DFT results

| compound | symmetry | system | theory | result |
|---|---|---|---|---|
| trigonal Cd$_3$HgMn$_2$Te$_6$ | #156 | in the Cd$_3$HgZn$_2$Te$_6$ lattice | PBEsol | lowest optical-branch frequency at the BZ center (negative for an imaginary mode) 15.73 cm-1 |
| SnBi2 | C2/m | - | r²SCAN+rVV10 | colour parameter L* 98; a* 0.00; b* (CIELAB color) 0.00; CIELAB chroma 0.00 |
| cubic RbKHgSe | #216 | - | r²SCAN+rVV10 | K–Hg nearest-neighbor distance 3.47 Å; Rb–Se nearest-neighbor distance 3.47 Å |
| Rb2TlMgF5 | Immm | - | r2SCAN | hull distance 52 meV/atom; cohesive energy 4.06 eV atom⁻¹; mass density 5.16 g/cm^3; ΔH$_f$ (incl. SOC) -2.964 eV atom⁻¹ |